[r2SCAN+rVV10 with HSE06 band edges] Pm-3m NbIr3(111) on Cmc21 Al4CO4(010) (remark: this method failed a lab check: a barrier's change between two metals on one substrate): Schottky barrier to the conduction band = 2.08 eV, Schottky barrier to the valence band = 3.13 eV